Q: What does LDA give for CuCNTe in R3m, No. 160?
A: The unit-cell volume (hexagonal axes) is 261.1 Å³ and the number of atoms in the cell is 12.

Q: What does LDA give for Y3Sb2Te in P-3m1, No. 164?
A: The volume of the unit cell is 166.3 Å³ and the number of atoms in the cell is 6.

Q: What does r2SCAN+rVV10 give for intermetallic Ca2Y3Au4 in I4/mmm, No. 139?
A: The unit cell volume is 446.9 Å³ and the number of atoms in the cell is 18.

Q: What does GGA-PBEsol give for the zirconium cobalt nickel silicide Zr4Co3NiSi4 in Pm, No. 6?
A: The unit cell volume is 173.2 Å³ and the number of atoms in the cell is 12.

Q: What does r2SCAN+rVV10 give for the titanium indium nitride Ti2In2N in P-3m1, No. 164?
A: The unit cell volume (5 atoms) is 80.80 Å³.

Task: estimate the BEEF-vdW result for intermetallic MoMn2Ga in Fm-3m, No. 225 (remark: doubtful).
Answer: unit cell volume (Z = 4) 224.8 Å³

Task: estimate the r²SCAN result for Zn4S2SeTe in I-42m, No. 121.
Answer: cell volume 359.0 Å³ and number of formula units Z 2

Task: estimate the LDA result for intermetallic Mg2ScCu in P4mm, No. 99.
Answer: cell volume 73.48 Å³, number of formula units Z 1 and volume per atom 18.37 Å³

Task: estimate the r²SCAN result for In7P5As2 in I-4m2.
Answer: volume of the conventional unit cell 741.9 Å³, number of atoms in the cell 28 and volume per atom 26.50 Å³

Task: estimate the rVV10 result for NiC2N2SeS in Cm.
Answer: cell volume 235.4 Å³ and number of formula units Z 2

Q: What does PET-OMAD-S (machine-learned potential) give for the zirconium sulfide ZrS2 in P2_1/c, No. 14?
A: The unit cell volume is 237.7 Å³ and the number of formula units Z is 4.

Task: estimate the r²SCAN result for the scandium mercury boride Sc5Hg2B8 in P-3m1, No. 164.
Answer: unit cell volume 185.4 Å³ and number of formula units Z 1

Q: What does r2SCANh give for the zinc titanium molybdenum oxide Zn4Ti3Mo3O16 in Pmc2_1, No. 26?
A: The unit cell volume (Z = 2) is 566.3 Å³.

Q: What does r²SCAN give for β-NaVO3?
A: The unit cell volume (20 atoms) is 274.0 Å³.

Q: What does MACE-MPA-0 (machine-learned potential) give for BeHgZn2Te4 in Pm?
A: The cell volume (8 atoms) is 236.7 Å³.

Q: What does GFN1-xTB (tight binding) give for CSi7 in Amm2, No. 38?
A: The volume of the unit cell (16 atoms) is 305.2 Å³.

Q: What does r²SCAN give for the lithium zinc hydride Li4ZnH6 in Cc, No. 9?
A: The unit cell volume is 442.6 Å³, the number of atoms in the cell is 44 and the volume per atom is 10.06 Å³.

Q: What does r²SCAN give for double perovskite Sr2ScReO6?
A: The volume of the unit cell is 256.6 Å³, the number of atoms in the cell is 20 and the volume per atom is 12.83 Å³.

Q: What does PET-OMAD-S (machine-learned potential) give for CdHgSe2 in P4/mmm?
A: The unit-cell volume is 90.04 Å³, the number of formula units Z is 1 and the volume per atom is 22.51 Å³.

Task: estimate the HSE06+D3 result for In2GeSe4 in C2/m.
Answer: volume of the unit cell (14 atoms) 335.3 Å³

Task: estimate the r²SCAN result for the cesium copper aluminum oxide CsCu2Al3O6 in P2_1/m, No. 11.
Answer: cell volume V (Z = 4) 672.0 Å³

Q: What does r²SCAN give for Ba7Zn8W(CO3)8F16 in P1, No. 1?
A: The unit-cell volume is 807.7 Å³, the number of formula units Z is 1 and the volume per atom is 12.62 Å³.

Task: estimate the r²SCAN result for the potassium lead gold iodide K5Pb3AuI12 in Pm, No. 6.
Answer: volume of the unit cell 1012 Å³ and number of atoms in the cell 21

Q: What does PBEsol+D3(BJ) give for infinite-layer SrCuO2 in P4/mmm, No. 123?
A: The unit cell volume is 50.81 Å³ and the number of formula units Z is 1.